First-principles data

Task: estimate the r²SCAN result for the Ni-Au-Zn compound NiAuZn (Cm).
Answer: unit cell volume 164.9 Å³ and number of formula units Z 4

Task: estimate the vdW-DF-cx result for I$_{3}$NNd$_{2}$ (C2/m).
Answer: unit cell volume 765.6 Å³, number of atoms in the cell 24 and volume per atom 31.90 Å³

Task: estimate the r²SCAN result for the aluminum germanide AlGe (P2/c).
Answer: volume of the unit cell 1563 Å³, number of formula units Z 40 and volume per atom 19.54 Å³

Q: What does PET-OMat-S (machine-learned potential) give for the Ti-Co-Cu-Ni compound Ti$_{2}$Co$_{8}$CuNi (P$\bar{4}$m2)?
A: The unit cell volume is 143.8 Å³ and the number of formula units Z is 1.

Task: estimate the EAM (force field) result for the Au-Cu compound Au$_{7}$Cu$_{3}$ (C2).
Answer: volume of the conventional unit cell 297.7 Å³, number of atoms in the cell 20 and volume per atom 14.88 Å³

Q: What does r²SCAN+rVV10 give for the molybdenum nickel phosphide Mo$_{5}$NiP$_{2}$ (Fmmm)?
A: The volume of the unit cell is 873.0 Å³ and the number of formula units Z is 8.

Q: What does r²SCAN give for the rhenium osmium nitride Re$_{3}$OsN (P$\bar{6}$m2)?
A: The unit cell volume (10 atoms) is 125.8 Å³.

Q: What does PET-OMat-S+D3(BJ) (machine-learned potential) give for Sr6ZrO8 (Fm-3m)?
A: The unit cell volume (Z = 4) is 1044 Å³ and the volume per atom is 17.40 Å³.

Q: What does r²SCAN give for the Ba-Ag-Zn-In compound Ba$_{2}$AgZn$_{4}$In$_{3}$ (P$\bar{4}$m2)?
A: The unit cell volume is 250.1 Å³ and the number of formula units Z is 1.

Q: What does r²SCAN give for ScMg6AlB4 (P-6m2)?
A: The conventional cell volume is 186.7 Å³, the number of atoms in the cell is 12 and the volume per atom is 15.56 Å³.

Task: estimate the LAK result for the hafnium molybdenum nitride HfMoN (P4/nmm).
Answer: volume of the unit cell (Z = 2) 80.91 Å³

Q: What does r²SCAN give for CGeY$_{3}$ (Pm$\bar{3}$m)?
A: The unit-cell volume (5 atoms) is 111.2 Å³.

Q: What does LDA give for S (P3221)?
A: The volume of the unit cell (3 atoms) is 63.76 Å³.

Task: estimate the BEEF-vdW result for the rubidium copper carbide RbCuC$_{2}$ (P4$_{2}$/mmc).
Answer: volume of the conventional unit cell (8 atoms) 213.1 Å³ and volume per atom 26.64 Å³

Q: What does r²SCAN give for Mn2Co4GeSi (R-3m)?
A: The unit-cell volume (hexagonal axes) is 268.1 Å³ and the number of formula units Z is 3.

Task: estimate the PET-OMat-S (machine-learned potential) result for BGaIn$_{3}$Sb$_{5}$ (R3m).
Answer: unit cell volume (hexagonal axes) 943.4 Å³ and number of formula units Z 3

Task: estimate the r²SCAN+rVV10 result for the Mo-Ni-Cu compound MoNiCu$_{2}$ (P4mm).
Answer: unit-cell volume (Z = 1) 48.33 Å³

Q: What does PET-OMAD-S (machine-learned potential) give for InBP2 (Pmc21)?
A: The unit cell volume is 139.2 Å³ and the number of atoms in the cell is 8.

Task: estimate the r²SCAN result for the silver zinc bromide Ag$_{2}$ZnBr$_{4}$ (I$\bar{4}$).
Answer: conventional cell volume (Z = 2) 412.1 Å³ and volume per atom 29.44 Å³

Task: estimate the revTPSS result for the zirconium chloride ZrCl$_{3}$ (P6$_{3}$/mcm) (remark: it relaxed far from the starting structure).
Answer: unit cell volume (8 atoms) 322.6 Å³

Q: What does PBEsol give for rhombohedral AlAg₂NaCl₆ (No. 146)?
A: The unit cell volume (hexagonal axes) is 656.1 Å³ and the number of formula units Z is 3.

Task: estimate the PBEsol result for the Au-Cu compound Au$_{3}$Cu$_{2}$ (I4/mmm).
Answer: volume of the unit cell 147.8 Å³ and number of atoms in the cell 10

Q: What does r²SCAN give for the barium strontium molybdenum selenide BaSr$_{2}$MoSe$_{6}$ (I4/mcm)?
A: The unit cell volume is 1180 Å³ and the number of formula units Z is 4.

Q: What does r²SCAN give for the nickel zinc nitride Ni$_{6}$Zn$_{2}$N (P4/mmm)?
A: The volume of the unit cell (9 atoms) is 95.76 Å³ and the volume per atom is 10.64 Å³.

Task: estimate the PBEsol result for PbSSeZn (R3m).
Answer: volume of the conventional unit cell (hexagonal axes, Z = 3) 263.1 Å³

Task: estimate the PBE result for rock-salt PbSe.
Answer: unit-cell volume 240.5 Å³ and number of formula units Z 4

Task: estimate the r²SCAN+U result for GeNiO$_{3}$ (R$\bar{3}$).
Answer: volume of the unit cell (hexagonal axes) 288.9 Å³ and number of atoms in the cell 30

Task: estimate the r²SCAN result for BaRh3Ge2 (P6/mmm).
Answer: unit-cell volume 109.8 Å³ and number of atoms in the cell 6

Q: What does PBE+D3(BJ) give for the zinc cadmium telluride ZnCdTe$_{2}$ (P$\bar{4}$m2)?
A: The unit cell volume is 125.2 Å³ and the number of atoms in the cell is 4.

Q: What does PET-MAD-S 1.6 (machine-learned potential) give for the magnesium thallium arsenide MgTl$_{2}$As$_{2}$ (R$\bar{3}$m)?
A: The volume of the conventional unit cell (hexagonal axes, Z = 3) is 393.4 Å³.

Q: What does r²SCAN give for the sodium lithium fluoride Na$_{4}$LiF$_{5}$ (I4/mmm)?
A: The conventional cell volume is 228.7 Å³ and the number of atoms in the cell is 20.

Task: estimate the PBE result for the sodium lithium cobalt oxide Na$_{2}$LiCo$_{3}$O$_{6}$ (C2/m).
Answer: volume of the conventional unit cell 222.9 Å³ and number of atoms in the cell 24